r²SCAN+rVV10 with HSE06 band edges run on ordered CdTe0.75Se0.25 (space group Pmm2, No. 25), Se-on-Cd antisite, 1a (0, 0, 0) (remark: further charges may be stable) finished: zero-phonon line for electron capture in charge state +1 = 1.14 eV, reorganization energy for electron capture by the q = +1 defect = 0.51 eV, mean phonon energy ħω for electron capture at q = +1 = 15 meV, lower limit of the Huang-Rhys parameter for electron capture at q = +1 = 33.1, classical energy barrier to non-radiative electron capture by the defect in charge state +1 = 0.20 eV, peak photon energy emitted if electron capture by the +1 charge state is radiative = 0.63 eV
r²SCAN with HSE06 band edges run on MgSiP2 (space group Pna21, No. 33), interstitial P (remark: further charges may be stable) finished: zero-phonon line for electron capture in charge state 0 = 1.33 eV, reorganization energy for electron capture by the q = 0 defect = 0.25 eV, mean phonon energy ħω for electron capture at q = 0 = 39 meV, lower limit of the Huang-Rhys parameter for electron capture at q = 0 = 6.3, classical energy barrier to non-radiative electron capture by the defect in charge state 0 = 1.18 eV, peak photon energy emitted if electron capture by the 0 charge state is radiative = 1.08 eV
r²SCAN with HSE06 band edges run on BeGeN2 (space group Pna21), Be on Ge's site (remark: further charges may be stable) finished: zero-phonon line for electron capture in charge state -1 = 3.46 eV, reorganization energy for electron capture by the q = -1 defect = 1.01 eV, mean phonon energy ħω for electron capture at q = -1 = 70 meV, lower limit of the Huang-Rhys parameter for electron capture at q = -1 = 14.5, classical energy barrier to non-radiative electron capture by the defect in charge state -1 = 1.49 eV, peak photon energy emitted if electron capture by the -1 charge state is radiative = 2.45 eV
r²SCAN with HSE06 band edges run on Cu2SrGeS4 (space group P3221, No. 154), Sb incorporated on the Ge sublattice finished: zero-phonon line for electron capture in charge state +1 = 1.22 eV, reorganization energy for electron capture by the q = +1 defect = 0.35 eV, mean phonon energy ħω for electron capture at q = +1 = 38 meV, lower limit of the Huang-Rhys parameter for electron capture at q = +1 = 9.2, classical energy barrier to non-radiative electron capture by the defect in charge state +1 = 0.55 eV, peak photon energy emitted if electron capture by the +1 charge state is radiative = 0.87 eV
r²SCAN with HSE06 band edges run on Sc2CaO4 (space group Fd-3m, No. 227), Co incorporated on the Sc sublattice (remark: further charges may be stable) finished: zero-phonon line for electron capture in charge state +1 = 3.78 eV, reorganization energy for electron capture by the q = +1 defect = 0.78 eV, mean phonon energy ħω for electron capture at q = +1 = 71 meV, lower limit of the Huang-Rhys parameter for electron capture at q = +1 = 11.0, classical energy barrier to non-radiative electron capture by the defect in charge state +1 = 2.88 eV, peak photon energy emitted if electron capture by the +1 charge state is radiative = 3.00 eV
hybrid DFT (HSE06) run on alpha-Al2O3 (space group R-3c, No. 167), Na incorporated on the Al sublattice (remark: further charges may be stable) finished: zero-phonon line for electron capture in charge state -1 = 6.49 eV, reorganization energy for electron capture by the q = -1 defect = 1.54 eV, mean phonon energy ħω for electron capture at q = -1 = 86 meV, lower limit of the Huang-Rhys parameter for electron capture at q = -1 = 18.0, classical energy barrier to non-radiative electron capture by the defect in charge state -1 = 3.99 eV, peak photon energy emitted if electron capture by the -1 charge state is radiative = 4.95 eV
hybrid DFT (HSE06) run on cubic In2O3, N in an interstitial position (remark: further charges may be stable) finished: zero-phonon line for electron capture in charge state +3 = 1.55 eV, reorganization energy for electron capture by the q = +3 defect = 1.32 eV, mean phonon energy ħω for electron capture at q = +3 = 112 meV, classical energy barrier to non-radiative electron capture by the defect in charge state +3 = 0.01 eV
r²SCAN with HSE06 band edges run on UO3 (space group Pm-3m), interstitial O (remark: The perfect crystal gains by a distortion that a defect or a carrier set off in another calculation, so it is probably unstable at 0 K, and these numbers are for the undistorted form) finished: zero-phonon line for electron capture in charge state +1 = 2.15 eV, reorganization energy for electron capture by the q = +1 defect = 0.97 eV, mean phonon energy ħω for electron capture at q = +1 = 72 meV, classical energy barrier to non-radiative electron capture by the defect in charge state +1 = 0.36 eV, peak photon energy emitted if electron capture by the +1 charge state is radiative = 1.18 eV, full width at half maximum of the emission band at 300 K for electron capture at charge +1 = 0.66 eV
r²SCAN with HSE06 band edges run on orthorhombic W3Sc2O12, Mg incorporated on the Sc sublattice finished: zero-phonon line for electron capture in charge state 0 = 4.43 eV, reorganization energy for electron capture by the q = 0 defect = 0.96 eV, mean phonon energy ħω for electron capture at q = 0 = 76 meV, lower limit of the Huang-Rhys parameter for electron capture at q = 0 = 12.6, classical energy barrier to non-radiative electron capture by the defect in charge state 0 = 3.17 eV, peak photon energy emitted if electron capture by the 0 charge state is radiative = 3.48 eV
r²SCAN with HSE06 band edges run on Ga2CaS4 (space group Fddd, No. 70), interstitial S finished: zero-phonon line for electron capture in charge state +2 = 2.94 eV, reorganization energy for electron capture by the q = +2 defect = 1.42 eV, peak photon energy emitted if electron capture by the +2 charge state is radiative = 1.52 eV, full width at half maximum of the emission band at 300 K for electron capture at charge +2 = 0.66 eV
r²SCAN with HSE06 band edges run on ZnBaP2O7 (space group P-1, No. 2), N incorporated on the O sublattice, Wyck. 2i, x/a = 0.27, y/b = 0.63, z/c = 0.09 finished: zero-phonon line for electron capture in charge state 0 = 4.14 eV, reorganization energy for electron capture by the q = 0 defect = 1.48 eV, mean phonon energy ħω for electron capture at q = 0 = 90 meV, lower limit of the Huang-Rhys parameter for electron capture at q = 0 = 16.5, classical energy barrier to non-radiative electron capture by the defect in charge state 0 = 1.20 eV, peak photon energy emitted if electron capture by the 0 charge state is radiative = 2.66 eV
DD-RSH-CAM run on Ti4SrBa3O12 (space group I4mm, No. 107), O-site vacancy, Wyck. 8c, x/a = 0.25, y/b = 0.25, z/c = 0.48 (remark: further charges may be stable; By its imaginary polar vibration the perfect crystal would distort at 0 K, and these numbers are for the undistorted form) finished: zero-phonon line (ZPL) for hole capture at q = +1 = 3.54 eV, dFC (hole capture, initial charge state +1) = 0.99 eV, average phonon energy for hole capture in charge state +1 = 91 meV, lower bound on the Huang–Rhys factor S for hole capture in charge state +1 = 10.9, photoluminescence peak energy for radiative recombination of a valence-band hole with the defect in charge state +1 = 2.55 eV
hybrid DFT (HSE06) run on GaAgTe2 (space group I-42d, No. 122), Ga-on-Te antisite finished: zero-phonon line for electron capture in charge state 0 = 0.70 eV, mean phonon energy ħω for electron capture at q = 0 = 15 meV
r²SCAN with HSE06 band edges run on BaCa2MgSi2O8 (space group P-3), Ca vacancy finished: zero-phonon line for electron capture in charge state -1 = 4.93 eV, reorganization energy for electron capture by the q = -1 defect = 1.58 eV, mean phonon energy ħω for electron capture at q = -1 = 68 meV, classical energy barrier to non-radiative electron capture by the defect in charge state -1 = 1.78 eV, peak photon energy emitted if electron capture by the -1 charge state is radiative = 3.35 eV, full width at half maximum of the emission band at 300 K for electron capture at charge -1 = 0.83 eV
r²SCAN with HSE06 band edges run on quartz-type BAsO4, interstitial As (remark: further charges may be stable) finished: zero-phonon line (ZPL) for hole capture at q = -1 = 3.40 eV, dFC (hole capture, initial charge state -1) = 1.23 eV, average phonon energy for hole capture in charge state -1 = 52 meV, lower bound on the Huang–Rhys factor S for hole capture in charge state -1 = 23.7, classical hole capture barrier from the configuration coordinate diagram (initial charge -1) = 0.96 eV, photoluminescence peak energy for radiative recombination of a valence-band hole with the defect in charge state -1 = 2.17 eV
r²SCAN with HSE06 band edges run on kyanite-type Al2GeO5 (space group P-1, No. 2), N incorporated on the O sublattice, Wyck. 2i, x/a = 0.25, y/b = 0.51, z/c = 0.73 (remark: further charges may be stable) finished: zero-phonon line (ZPL) for hole capture at q = -1 = 3.12 eV, dFC (hole capture, initial charge state -1) = 1.15 eV, average phonon energy for hole capture in charge state -1 = 74 meV, lower bound on the Huang–Rhys factor S for hole capture in charge state -1 = 15.6, classical hole capture barrier from the configuration coordinate diagram (initial charge -1) = 0.84 eV, photoluminescence peak energy for radiative recombination of a valence-band hole with the defect in charge state -1 = 1.96 eV
r²SCAN with HSE06 band edges run on PtZnLa2O6 (space group P21/c, No. 14), interstitial O (remark: further charges may be stable) finished: zero-phonon line (ZPL) for hole capture at q = -2 = 1.95 eV, classical hole capture barrier from the configuration coordinate diagram (initial charge -2) = 0.21 eV